Calculated properties

Compound, Symmetry, System, Theory, Remark, Result
CuPd5S8 (3 1 0), "F-43m, cubic", -, r²SCAN, -, specific surface energy 0.70 J/m²
BeCaO2, I-42d, "+1.5% biaxial strain in the (001) plane, other dimensions held", revTPSS, -, calculated Eg^dir 4.712 eV
Na4Ga3Si3O12Cl sodalite, -, -, r²SCAN, signs depend on the cell's orientation, 41 component of the linear electro-optic tensor r -0.75 pm/V
Rb2Se5, C2/m, "(010) surface, 17.0 Å film", HSE06, -, specific surface energy 0.20 J/m²
ScZr2Ru4Ga, "R-3m, rhombohedral", -, r²SCAN, -, plasma energy ħω_p along a 4.0 eV; plasma energy along the c axis 4.3 eV
SrPd2AsH, "Cmcm, orthorhombic", -, r²SCAN, -, ωp 3.56 eV; root-mean-square Fermi velocity 5.46 ×10⁵ m/s; resistivity–mean free path product (ρλ) 22.2 ×10⁻¹⁶ Ω m²; lowest Drude plasma frequency 2.69 eV; largest intraband plasma frequency 4.03 eV; figure of merit ρλ along the optimal transport axis 18.3 ×10⁻¹⁶ Ω m²
Li3AmSb2, P-3m1, -, r²SCAN, -, calculated E_gap 0.00 eV
WFe4Ir, F-43m, -, r²SCAN, -, density of states at the Fermi energy including spin-orbit interaction 0.64 per eV per atom; atomisation energy per atom including spin-orbit effects 5.37 eV atom⁻¹
wurtz-stannite Li2CdSiS4, -, In_Cd, r²SCAN with HSE06 band edges, -, 0–0 transition energy for hole capture starting from charge state 0 2.84 eV; Franck-Condon shift dFC for capture of a hole by a center of charge 0 0.84 eV; mean phonon energy ħω for hole capture at q = 0 35 meV; lower-bound estimate of the Huang–Rhys parameter S for hole trapping in charge state 0 24.2; classical hole capture barrier (q = 0) 1.18 eV; emission peak energy for radiative hole capture in charge state 0 1.99 eV
MnRh4Ge2, "R-3m, rhombohedral", -, r²SCAN, -, atomic volume 14.5 Å³ per atom
Bi2PdZrO6, C2, "F on O's site, site 4c at 0.18 0.39 0.81, in the growth that favours it most", r²SCAN with HSE06 band edges, further charges may be stable, formation energy for EF in the middle of the band gap 0.32 eV
K2AgSb, "Cmcm, orthorhombic", -, r²SCAN with spin–orbit coupling, -, r2SCAN Eg w/ SOC 1.40 eV